DFT results

CaMgIn [Pnma] / PET-OMat-S (machine-learned potential) / cell volume 336.6 Å³ / number of atoms in the cell 12
CsCaP [P4/nmm] / r²SCAN+rVV10 / volume of the conventional unit cell 204.8 Å³ / number of atoms in the cell 6
beta-UO3 [P21] / revPBE (remark: it relaxed far from the starting structure) / unit cell volume 709.6 Å³ / number of formula units Z 10 / volume per atom 17.74 Å³
MgZn5Se4Te2 [P3m1] / hybrid DFT (HSE06) / cell volume 307.5 Å³ / number of formula units Z 1